| crystal | space group | functional | remark | result |
|---|---|---|---|---|
| ZrNbTa2Ge2 | P4mm | PET-OMAD-S (machine-learned potential) | - | elastic constant C11 194.1 GPa; elastic constant C12 200.9 GPa; elastic constant C13 93.24 GPa; elastic constant C33 324.8 GPa; elastic constant C44 54.99 GPa |
| tetragonal Mo$_{2}$TaHfGe$_{2}$ | P4mm, no. 99 | GGA-PBEsol | doubtful: the cell is unstable against strain in DFT | elastic constant C11 203.2 GPa; elastic constant C12 260.4 GPa; elastic constant C13 127.1 GPa; elastic constant C33 376.3 GPa; elastic constant C44 71.53 GPa |
| cubic SiB$_{6}$ | Pm-3m, no. 221 | PBE+D3 | D3 may have made this false; from a calculation that gave no moduli | elastic constant C11 428 GPa; elastic constant C12 26.5 GPa; elastic constant C13 26.5 GPa; elastic constant C33 428 GPa; elastic constant C44 -12.3 GPa; elastic constant C66 -12.3 GPa |